First-principles data

r²SCAN run on AgTeCl2F4 (I4/mmm) finished: volume of the conventional unit cell = 369.9 Å³, number of formula units Z = 2
PET-OMAD-S (machine-learned potential) run on Ge1 Ti1 (P4/mmm) finished: volume of the conventional unit cell = 30.41 Å³, number of atoms in the cell = 2
PET-OMat-S (machine-learned potential) run on O3 W1 (P4/nmm) finished: volume of the conventional unit cell (8 atoms) = 114.8 Å³
MS2 run on Pb1 Te1 (P6₃/mmc) finished: volume of the conventional unit cell = 135.9 Å³, number of formula units Z = 2
optB86b-vdW run on scheelite-type SrMoO₄ finished: volume of the conventional unit cell = 350.6 Å³, number of formula units Z = 4
PET-OMAD-S (machine-learned potential) run on Br2 K1 Tl1 (P4/mmm) finished: volume of the conventional unit cell = 140.3 Å³, number of formula units Z = 1, volume per atom = 35.08 Å³
r²SCAN run on TaRh2Zn (I4/mmm) finished: volume of the conventional unit cell (8 atoms) = 116.1 Å³
rev-vdW-DF2 run on C3 Nb1 Ta3 W2 (P3m1) finished: volume of the conventional unit cell (Z = 1) = 120.0 Å³
r²SCAN run on rhombohedral KNbO₃ (R3m) finished: volume of the conventional unit cell (hexagonal axes) = 195.2 Å³, number of atoms in the cell = 15
LDA run on La1 O3 Y1 (P3m1) finished: volume of the conventional unit cell (5 atoms) = 71.76 Å³, volume per atom = 14.35 Å³
r²SCAN run on As1 Fe2 S3 (Pm) finished: volume of the conventional unit cell (Z = 1) = 85.32 Å³
optB88-vdW run on Pb3SeTe2 (Immm) finished: volume of the conventional unit cell = 408.6 Å³, number of formula units Z = 2, volume per atom = 34.05 Å³